Calculated properties

Ca3Au8In (R3m, no. 160) | r2SCAN meta-GGA | width of hyperbolic range: 0.00 eV | mean interband ε2 from 800 to 2500 nm: 53
Sr2InSi2 (Cmmm, no. 65) | r2SCAN meta-GGA | width of hyperbolic range: 0.00 eV | mean interband ε2 from 800 to 2500 nm: 12
NiTi6N4 (Cmcm, no. 63) | r2SCAN meta-GGA | width of hyperbolic range: 0.00 eV | mean interband ε2 from 800 to 2500 nm: 41
Pt2AuAl4 (C2/m, no. 12) | r2SCAN meta-GGA | width of hyperbolic range: 0.10 eV | mean interband ε2 from 800 to 2500 nm: 29
SrCa5Pd6 (Immm) | r2SCAN meta-GGA | width of hyperbolic range: 0.00 eV | mean interband ε2 from 800 to 2500 nm: 37
Y3Ni6Sn5 (Immm, no. 71) | r2SCAN meta-GGA | width of hyperbolic range: 0.00 eV | mean interband ε2 from 800 to 2500 nm: 32
LaCuZn3 (P6_3/mmc, no. 194) | r2SCAN meta-GGA | width of hyperbolic range: 0.00 eV | mean interband ε2 from 800 to 2500 nm: 44
Zr2TiN3 (Immm, no. 71) | r2SCAN meta-GGA | width of hyperbolic range: 0.00 eV | mean interband ε2 from 800 to 2500 nm: 7.9